{"compound": "tetragonal SnHg₃Se₄", "space_group": "I4̄2m", "method": "DFT-PBEsol", "conventional cell volume [Å³]": 494.4, "number of atoms in the cell": 16}
{"compound": "tetragonal VTaO₄", "space_group": "I4̄m2", "method": "CHGNet 0.3.0 (machine-learned potential)", "conventional cell volume [Å³]": 152.5, "number of formula units Z": 2}